First-principles data

compound  space group  method  result
Ag2BaRh  #166  r2SCAN+SOC  unit cell volume (hexagonal axes, 12 atoms) 304.0 Å³
Cl6KMgSb  #149  OFR2  unit cell volume 254.0 Å³; number of formula units Z 1
Li5InO4  Fmmm  DFT-r2SCAN  unit cell volume 812.0 Å³; number of atoms in the cell 80
zircon-type GeO4Th  -  DFT-r2SCAN  unit cell volume 345.4 Å³; number of atoms in the cell 24; volume per atom 14.39 Å³